Simulation summary

With DFT (PBEsol), we obtain for CaAl2ZrO6 (space group P4/mmm) a volume of the conventional unit cell of 97.03 Å³ and a number of formula units Z of 1. Calculations on triclinic C17H12ClNO (space group P-1) with r2SCAN+rVV10 yield a volume of the conventional unit cell (Z = 2) of 637.4 Å³ and a volume per atom of 9.960 Å³. Calculations on rhombohedral Au2GeSb (space group R-3m) with DFT (r2SCAN) yield a volume of the conventional unit cell (hexagonal axes, Z = 3) of 253.4 Å³ and a volume per atom of 21.12 Å³. Calculations on SiH2 (space group Cmcm) with DFT (PBE) yield a volume of the conventional unit cell of 248.3 Å³ and a number of atoms in the cell of 12.